Computed values

According to r2SCAN, ScHfC (space group Pmmn) has a convex hull distance ΔE<sub>hull</sub> of 45 meV/atom, a cohesive energy of 6.69 eV/atom, a DOS(E<sub>F</sub>) of 0.62 per eV per atom, a γ<sub>band</sub> of 4.38 mJ/(mol K²), a ρ<sub>calc</sub> of 7.71 g/cc and a ΔE<sub>f</sub> with SOC of -0.688 eV/atom.
At the r2SCAN level, Pt2AuZn (space group R-3m) shows a convex hull distance ΔE<sub>hull</sub> of 61 meV/atom, a cohesive energy of 4.34 eV/atom, a DOS(E<sub>F</sub>) of 0.43 per eV per atom, a γ<sub>band</sub> of 4.04 mJ/(mol K²), a ρ<sub>calc</sub> of 17.58 g/cc and a ΔE<sub>f</sub> with SOC of -0.257 eV/atom.
At the r2SCAN level, CaCu2GaGe (space group Imm2) shows a convex hull distance ΔE<sub>hull</sub> of 53 meV/atom, a cohesive energy of 3.66 eV/atom, a DOS(E<sub>F</sub>) of 0.35 per eV per atom, a γ<sub>band</sub> of 4.15 mJ/(mol K²) and a ρ<sub>calc</sub> of 5.92 g/cc.
At the r2SCAN level, Sc<sub>4</sub>ZnSnO (space group Cmcm) shows a convex hull distance ΔE<sub>hull</sub> of 96 meV/atom, a cohesive energy of 4.63 eV/atom, a DOS(E<sub>F</sub>) of 0.32 per eV per atom, a γ<sub>band</sub> of 5.32 mJ/(mol K²), a ρ<sub>calc</sub> of 4.65 g/cc and a ΔE<sub>f</sub> with SOC of -1.251 eV/atom.
At the r2SCAN level, MgAu<sub>5</sub>In<sub>4</sub> (space group P1) shows a convex hull distance ΔE<sub>hull</sub> of 81 meV/atom, a cohesive energy of 3.11 eV/atom, a DOS(E<sub>F</sub>) of 0.31 per eV per atom, a γ<sub>band</sub> of 7.4 mJ/(mol K²), a ρ<sub>calc</sub> of 11.52 g/cc and a ΔE<sub>f</sub> with SOC of -0.274 eV/atom.
According to r²SCAN+rVV10, Ba<sub>2</sub>Rh<sub>2</sub>Sb (space group C2/c) has a convex hull distance ΔE<sub>hull</sub> of 78 meV/atom, a cohesive energy of 4.41 eV/atom, a DOS(E<sub>F</sub>) of 0.20 per eV per atom, a γ<sub>band</sub> of 2.30 mJ/(mol K²), a ρ<sub>calc</sub> of 7.71 g/cc and a ΔE<sub>f</sub> with SOC of -0.626 eV/atom.
At the r2SCAN level, Li4CeP2 (space group R-3m) shows a convex hull distance ΔE<sub>hull</sub> of 18 meV/atom, a cohesive energy of 3.39 eV/atom, a DOS(E<sub>F</sub>) of 0.29 per eV per atom, a γ<sub>band</sub> of 4.76 mJ/(mol K²) and a ρ<sub>calc</sub> of 3.26 g/cc.
At the r²SCAN+rVV10 level, La<sub>6</sub>As<sub>2</sub>SeS<sub>3</sub> (space group C2/m) shows a convex hull distance ΔE<sub>hull</sub> of 7 meV/atom, a cohesive energy of 5.86 eV/atom, a DOS(E<sub>F</sub>) of 0.41 per eV per atom, a γ<sub>band</sub> of 11.5 mJ/(mol K²) and a ρ<sub>calc</sub> of 5.92 g/cc.
At the r2SCAN level, TmNiSi<sub>2</sub> (space group Cmcm) shows a convex hull distance ΔE<sub>hull</sub> of 0.0 meV/atom, a DOS(E<sub>F</sub>) of 0.32 per eV per atom, a γ<sub>band</sub> of 3.00 mJ/(mol K²) and a ρ<sub>calc</sub> of 7.54 g/cc.
According to r2SCAN, Sc2MnRh3 (space group P-3m1) has a convex hull distance ΔE<sub>hull</sub> of 0.0 meV/atom, a cohesive energy of 5.51 eV/atom, a DOS(E<sub>F</sub>) of 0.26 per eV per atom, a γ<sub>band</sub> of 3.66 mJ/(mol K²) and a ρ<sub>calc</sub> of 8.03 g/cc.
According to r2SCAN, CaNi<sub>2</sub>Rh<sub>3</sub> (space group P6/mmm) has a convex hull distance ΔE<sub>hull</sub> of 96 meV/atom, a cohesive energy of 4.75 eV/atom, a DOS(E<sub>F</sub>) of 1.04 per eV per atom, a γ<sub>band</sub> of 14.64 mJ/(mol K²) and a ρ<sub>calc</sub> of 8.34 g/cc.
According to r²SCAN+rVV10, Hg3(BF4)2 (space group R-3m) has a convex hull distance ΔE<sub>hull</sub> of 77 meV/atom, a cohesive energy of 3.97 eV/atom, a DOS(E<sub>F</sub>) of 0.11 per eV per atom, a γ<sub>band</sub> of 3.5 mJ/(mol K²), a ρ<sub>calc</sub> of 6.52 g/cc and a ΔE<sub>f</sub> with SOC of -2.268 eV/atom.
At the r2SCAN level, CuAgSn (space group Immm) shows a convex hull distance ΔE<sub>hull</sub> of 120 meV/atom, a cohesive energy of 3.22 eV/atom, a DOS(E<sub>F</sub>) of 0.36 per eV per atom, a γ<sub>band</sub> of 2.52 mJ/(mol K²), a ρ<sub>calc</sub> of 8.84 g/cc and a ΔE<sub>f</sub> with SOC of 0.122 eV/atom.
According to r2SCAN, Nb4Rh (space group R-3m) has a convex hull distance ΔE<sub>hull</sub> of 81 meV/atom, a cohesive energy of 6.41 eV/atom, a DOS(E<sub>F</sub>) of 0.76 per eV per atom, a γ<sub>band</sub> of 9.00 mJ/(mol K²) and a ρ<sub>calc</sub> of 9.25 g/cc.
At the r2SCAN level, Ta3Mo13 (space group Amm2) shows a convex hull distance ΔE<sub>hull</sub> of 18 meV/atom, a cohesive energy of 6.16 eV/atom, a DOS(E<sub>F</sub>) of 0.48 per eV per atom, a γ<sub>band</sub> of 18.2 mJ/(mol K²), a ρ<sub>calc</sub> of 11.59 g/cc and a ΔE<sub>f</sub> with SOC of -0.093 eV/atom.
At the r2SCAN level, Nb<sub>4</sub>FeGe (space group P4/mcc) shows a convex hull distance ΔE<sub>hull</sub> of 91 meV/atom, a cohesive energy of 5.89 eV/atom, a DOS(E<sub>F</sub>) of 0.80 per eV per atom, a γ<sub>band</sub> of 11.34 mJ/(mol K²) and a ρ<sub>calc</sub> of 8.37 g/cc.